DFT results

DFT (PBEsol) run on TiZrC2 (P4/mmm) finished: volume of the conventional unit cell = 45.67 Å³, number of formula units Z = 1